Calculated properties

| formula | space group | theory | result |
|---|---|---|---|
| tetragonal Sr8BaLaZn2 | I4/mmm | r2SCAN+SOC | volume of the conventional unit cell 1095 Å³; number of formula units Z 2; volume per atom 45.63 Å³ |
| cubic TaV | Pm-3m | PBEsol | volume of the conventional unit cell 30.72 Å³; number of formula units Z 1 |
| monoclinic Li2SbF5 | Cm | r2SCAN | volume of the conventional unit cell 220.2 Å³; number of atoms in the cell 16 |
| orthorhombic FeNi4Cu | Pmmm | r2SCAN | volume of the conventional unit cell 65.28 Å³; number of formula units Z 1; volume per atom 10.88 Å³ |
| rhombohedral Ge3Si5 | R3m | HSE06 | volume of the conventional unit cell (hexagonal axes) 505.9 Å³; number of atoms in the cell 24; volume per atom 21.08 Å³ |
| monoclinic Ba2CaMgCd2Sb2As2 | Cm | PET-MAD-S 1.6 (machine-learned potential) | volume of the conventional unit cell 593.4 Å³; number of atoms in the cell 20 |
| orthorhombic AgIrCu2Al2 | Fmm2 | HSE06 | volume of the conventional unit cell (Z = 4) 359.6 Å³; volume per atom 14.99 Å³ |
| EuO | Fm-3m | PET-OMat (a learned potential that was trained on PBE), at its own relaxed structure and not DFT's | volume of the conventional unit cell 131.2 Å³; number of formula units Z 4 |
| monoclinic Ta2V2C3 | C2/m | revTPSS | volume of the conventional unit cell 156.2 Å³; number of atoms in the cell 14 |
| cubic Mg3Ga10Ge3P16 | P-43n | r2SCAN | volume of the conventional unit cell (Z = 2) 1338 Å³ |
| monoclinic PtMoS4 | C2/m | rev-vdW-DF2 | volume of the conventional unit cell (Z = 2) 222.2 Å³; volume per atom 18.51 Å³ |
| orthorhombic CsMg3ZnPAs2 | Pmm2 | PET-OMat-S (machine-learned potential) | volume of the conventional unit cell 208.0 Å³; number of atoms in the cell 8 |
| Zr2V6Sb9 | P4/nmm | r2SCAN | volume of the conventional unit cell (34 atoms) 706.5 Å³ |
| SiGe | P-6m2 | r2SCAN | volume of the conventional unit cell 85.32 Å³; number of atoms in the cell 4; volume per atom 21.33 Å³ |
| 9R-BaGeO3 | R-3m | PBEsol | volume of the conventional unit cell (hexagonal axes) 581.8 Å³; number of atoms in the cell 45 |
| orthorhombic SnO2 | Pbca | rigid-ion Morse (force field) | volume of the conventional unit cell (Z = 8) 298.4 Å³; volume per atom 12.44 Å³ |
| tetragonal HgSnAs2 | I-42d | mBEEF | volume of the conventional unit cell (Z = 4) 454.2 Å³; volume per atom 28.39 Å³ |
| TiNi2Pt2 | C2/m | EAM (force field) | volume of the conventional unit cell 135.2 Å³; number of atoms in the cell 10; volume per atom 13.52 Å³ |
| triclinic Mn3Al2Si3 | P-1 | r2SCAN | volume of the conventional unit cell (Z = 2) 203.5 Å³ |
| RbCo2F6 | P42/mmc | r2SCAN+U | volume of the conventional unit cell 253.6 Å³; number of atoms in the cell 18 |
| Zn3InPTe3 | R3m | r2SCAN | volume of the conventional unit cell (hexagonal axes, Z = 3) 667.4 Å³ |
| cubic WRu2Pt | Fm-3m | r2SCAN+SOC | volume of the conventional unit cell 235.2 Å³; number of atoms in the cell 16 |
| tetragonal GeNbTe | P4/nmm | r2SCAN+rVV10 | volume of the conventional unit cell 131.4 Å³; number of atoms in the cell 6 |
| rutile OsO2 | - | optB88-vdW | volume of the conventional unit cell (Z = 2) 65.16 Å³ |